Simulation summary

r2SCAN meta-GGA gives C2 Ni1 W2 [Pmm2] a cell volume V of 209.8 Å³ and a number of atoms in the cell of 20.

GGA-PBEsol gives NaTl-type LiZn a cell volume V (16 atoms) of 222.5 Å³ and a volume per atom of 13.90 Å³.